Calculated properties

Within DFT-r2SCAN, Ta4V2Si5 [Ibam] is found to have a tantalum 5d density of states at the Fermi energy per eV per tantalum atom of 0.71, a vanadium 3d density of states at the Fermi energy per eV per vanadium atom of 1.09 and a silicon 3p density of states at the Fermi energy per eV per silicon atom of 0.095. eta-carbide-type Ti4Cu2O was studied in DFT-r2SCAN, where its bulk modulus B equals 166 GPa.